Simulation summary

formula, space group, method, result
AlN (aluminum nitride), -, PET-OMat-S+D3(BJ) (machine-learned potential), volume of the unit cell (Z = 2) 41.61 Å³
Y2IrAuAl4, Amm2, r²SCAN, volume of the unit cell 307.4 Å³; number of formula units Z 2
Ga3InAs4, P3m1, r²SCAN, volume of the unit cell 193.7 Å³; number of formula units Z 1
Ce3Pm4YN8, R-3m, r²SCAN, volume of the unit cell (hexagonal axes) 777.6 Å³; number of atoms in the cell 48
Cr2S3 (chromium(III) sulfide), R-3c, r2SCAN+rVV10, "volume of the unit cell (hexagonal axes, Z = 6) 507.9 Å³"
CsRbPtI6, F-43m, CHGNet 0.3.0 (machine-learned potential), volume of the unit cell 1556 Å³; number of formula units Z 4
C2HN7O6, P2_1/c, r2SCAN+rVV10, volume of the unit cell 727.7 Å³; number of atoms in the cell 64; volume per atom 11.37 Å³
BaSr2Ru3O9, P4/mmm, MACE-MPA-0 (machine-learned potential), volume of the unit cell 193.2 Å³; number of formula units Z 1
Ni, Fm-3m, DFT-LDA, volume of the unit cell (4 atoms) 40.11 Å³; volume per atom 10.03 Å³
K2AgAuS2, P-6m2, GGA-PBEsol, volume of the unit cell 145.6 Å³; number of atoms in the cell 6
B2 YMg, Pm-3m, PET-OMAD-S (machine-learned potential), volume of the unit cell (Z = 1) 53.08 Å³
In2B3P5, Imm2, r²SCAN, volume of the unit cell 326.4 Å³; number of formula units Z 2
Na2OsSe4, P-62m, GGA-PBE, volume of the unit cell 473.0 Å³; number of formula units Z 3
HgSb2Se2Cl2, C2/m, r2SCAN+rVV10, volume of the unit cell 389.9 Å³; number of formula units Z 2; volume per atom 27.85 Å³
YB6 (yttrium hexaboride), Pm-3m, GGA-PBEsol, volume of the unit cell (7 atoms) 68.30 Å³; volume per atom 9.757 Å³
TaVS5, Pm, GGA-PBEsol, volume of the unit cell 140.0 Å³; number of atoms in the cell 7
IrSbS, Pca2_1, rev-vdW-DF2, volume of the unit cell 225.1 Å³; number of atoms in the cell 12
Ba2CuBr6, I4/mmm, DFT-LDA, volume of the unit cell 479.3 Å³; number of atoms in the cell 18
ScIn3O6, R3, MACE-MPA-0 (machine-learned potential), "volume of the unit cell (hexagonal axes, 30 atoms) 388.0 Å³"
Cu2SiS3, C2, HSE, volume of the unit cell (36 atoms) 644.8 Å³
CsRbCa2Bi2, P4mm, PET-MAD-S 1.6 (machine-learned potential), volume of the unit cell 265.2 Å³; number of formula units Z 1
AuVF6, R-3, GGA-PBEsol, "volume of the unit cell (hexagonal axes, 24 atoms) 338.6 Å³"
C16H14FeN5O3S, P-1, r2SCAN+rVV10, volume of the unit cell (80 atoms) 831.2 Å³
Ti9Fe2Ru18B8, P4/mbm, r²SCAN, volume of the unit cell (Z = 2) 913.9 Å³; volume per atom 12.35 Å³